First-principles data

Ba3Bi2N7 (I4/mmm) by MACE-MPA-0 (machine-learned potential) → formation energy from the elements 0.5 eV per atom
C₁₄H₁₀F₆N₆ (#15) by r2SCAN+rVV10 → formation energy from the elements -0.4 eV per atom
FeMn₃ (#221) by mBEEF → formation energy from the elements 0.5 eV per atom
AlAu₃Cu₂ (#65) by r²SCAN → formation energy from the elements -0.2 eV per atom
SnZn₃Pd₄Sr₂ (#115) by r²SCAN → formation energy from the elements -0.6 eV per atom
ordered Ta₀.₅Nb₀.₅N (#6), Pm chemical order, 33% hetero-pairs by PBEsol → formation energy from the elements -1.4 eV per atom
Cd₂RbCsSbAs (#1) by PET-OMAD-S (machine-learned potential) → formation energy from the elements -0.4 eV per atom
AlPdRhMg (#216) by r²SCAN → formation energy from the elements -0.9 eV per atom
In₄Ni₃ (#12) by r²SCAN → formation energy from the elements -0.1 eV per atom
AlYGeO₅ (#55) by r²SCAN → formation energy from the elements -3.0 eV per atom
In₂Sb₂S₃Te₃ (#166) by LDA → formation energy from the elements -0.3 eV per atom
Sn(SCN)2 (P-1) by r2SCAN+rVV10 → formation energy from the elements 0.1 eV per atom
MnSbTe (P3m1) by r2SCAN+rVV10 → formation energy from the elements -0.2 eV per atom
CuInBr4 (I-4) by r²SCAN → formation energy from the elements -0.9 eV per atom
Sn₃AsTe₂ (#139) by r2SCAN+rVV10 → formation energy from the elements -0.2 eV per atom
bismuth pyrotitanate (#145) by r2SCANh → formation energy from the elements -2.4 eV per atom
CeLa₂Cs₂S₆ (#12) by r2SCAN+rVV10 → formation energy from the elements -2.1 eV per atom
CuPdYSi₂ (#119) by r²SCAN → formation energy from the elements -0.8 eV per atom
HfMn₃Li₄S₈ (#166) by r²SCAN → formation energy from the elements -1.3 eV per atom
NiTa₂O₄Se₂ (#14) by r2SCAN+rVV10 → formation energy from the elements -2.1 eV per atom
Pd2InGa (P4/mmm) by HSE06 → formation energy from the elements -0.7 eV per atom
AgCuSb (#139) by r²SCAN → formation energy from the elements 0.1 eV per atom
ZnV₁₂Ge₃ (#47) by r²SCAN → formation energy from the elements -0.3 eV per atom
BiY₃Na₄Te₈ (#166) by r2SCAN+rVV10 → formation energy from the elements -1.3 eV per atom